Calculated properties

compound; space group; theory; remark; result
Ag4SnBi; No. 216; DFT (PBEsol); -; "volume of the conventional unit cell (24 atoms) 489.5 Å³; volume per atom 20.40 Å³"
Ti2CoCu; No. 123; r²SCAN+rVV10; doubtful; "volume of the conventional unit cell (Z = 1) 55.05 Å³; volume per atom 13.76 Å³"